{"compound": "orthorhombic Ca3InP3", "space_group": "Pnma", "system": "Ca vacancy defect (Vac_Ca), site 4c at 0.27 0.25 0.29, in the growth that favours it most", "method": "r2SCAN with HSE06 band edges", "remark": "further charges may be stable", "E_f(q = +2, EF = E_VBM) [eV]": 2.14, "E_f(q = 0, EF = E_VBM) [eV]": 2.56, "E_f(q = -1, EF = E_VBM) [eV]": 2.72, "E_f(q = -2, EF = E_VBM) [eV]": 3.19}
{"compound": "orthorhombic CaEu2La3Zn3In3", "space_group": "Imm2", "method": "PET-OMat-S (machine-learned potential)", "polycrystalline transverse sound velocity [km/s]": 1.713, "Debye temperature from elastic wave velocities [K]": 185.4}